First-principles data

Task: estimate the PET-OMat-S (machine-learned potential) result for ZnHgSSe (space group R3m).
Answer: cell volume (hexagonal axes) 302.7 Å³ and number of formula units Z 3

Task: estimate the r2SCAN+rVV10 result for Pb$_{4}$GeTeS$_{4}$ (space group R3m).
Answer: unit cell volume (hexagonal axes, Z = 3) 792.9 Å³

Task: estimate the DFT-r2SCAN result for chalcopyrite AgGaSe2 (space group I-42d).
Answer: unit cell volume (16 atoms) 398.1 Å³

Task: estimate the DFT (LDA) result for mercury lead fluoride (HgPbF$_{4}$) (space group P4/mmm).
Answer: unit cell volume (6 atoms) 88.72 Å³

Q: What does DFT-PBE give for Ba$_{2}$EuI$_{4}$Cl$_{2}$ (space group C2/c)?
A: The volume of the conventional unit cell is 1921 Å³ and the number of atoms in the cell is 36.

Task: estimate the DFT-r2SCAN result for intermetallic AuPb$_{3}$ (space group I-42m).
Answer: cell volume 880.0 Å³, number of atoms in the cell 32 and volume per atom 27.50 Å³

Q: What does PET-OMat-S (machine-learned potential) give for breithauptite (NiSb) (space group P63/mmc)?
A: The cell volume V is 69.91 Å³ and the number of formula units Z is 2.

Q: What does MACE-MPA-0 (machine-learned potential) give for ordered Sn$_{0.5}$Ge$_{0.5}$Se$_{0.5}$Te$_{0.5}$ (space group R3m)?
A: The unit cell volume (hexagonal axes) is 343.5 Å³ and the number of atoms in the cell is 12.

Task: estimate the DFT-r2SCAN result for calcium selenate (CaSeO$_{4}$) (space group I4$_{1}$/amd).
Answer: unit cell volume (24 atoms) 329.5 Å³

Q: What does r2SCAN+rVV10 give for VCl$_{2}$I (space group Cmcm)?
A: The conventional cell volume (Z = 4) is 451.6 Å³.

Task: estimate the HSE06+D3(BJ) result for C$_{22}$H$_{12}$Te$_{4}$ (space group P-1) (remark: doubtful: the cell isn't fully relaxed).
Answer: unit cell volume 940.0 Å³, number of formula units Z 2 and volume per atom 12.37 Å³

Q: What does HSEsol give for ordered In$_{0.6}$Al$_{0.4}$P$_{0.4}$Sb$_{0.6}$ (space group R3m)?
A: The volume of the conventional unit cell (hexagonal axes) is 841.3 Å³, the number of atoms in the cell is 30 and the volume per atom is 28.04 Å³.

Task: estimate the r2SCAN+SOC result for tungsten (W).
Answer: volume of the unit cell (2 atoms) 31.86 Å³

Task: estimate the PET-OMat-S+D3(BJ) (machine-learned potential) result for Pd3P2S8 (space group P-3m1).
Answer: cell volume V 281.4 Å³ and number of formula units Z 1

Task: estimate the CAM-B3LYP result for cubic gallium(III) nitride.
Answer: unit-cell volume (8 atoms) 91.21 Å³

Task: estimate the r2SCAN+U result for Sr2CoPdO4 (space group Pmn21).
Answer: volume of the unit cell 1129 Å³ and number of atoms in the cell 80